DFT results

Q: What does DFT-r2SCAN give for Mg2In3Sn2 (P-1)?
A: The width of the hyperbolic frequency range is 0.00 eV and the mean imaginary part of the interband dielectric function from 800 to 2500 nm is 91.

Q: What does r2SCAN+rVV10 give for Li3Ba3Ag2 (Cmcm)?
A: The formation energy from the elements is -0.10 eV per atom.

Task: estimate the r2SCAN+rVV10 result for SnCd$_{3}$Cl$_{8}$ (R-3m, rhombohedral).
Answer: energy separation ΔE to the next valence band 1.44 eV

Task: estimate the DFT-r2SCAN result for Fe$_{2}$LaCaGe$_{4}$ (P1, triclinic).
Answer: Ca 3d contribution to N(E$_{F}$) in states per eV per Ca atom 0.24, La 5d contribution to N(E$_{F}$) in states per eV per La atom 0.41, La 4f contribution to N(E$_{F}$) in states per eV per La atom 0.084, Fe 3d contribution to N(E$_{F}$) in states per eV per Fe atom 0.83, Ge 4s contribution to N(E$_{F}$) in states per eV per Ge atom 0.030 and Ge 4p contribution to N(E$_{F}$) in states per eV per Ge atom 0.21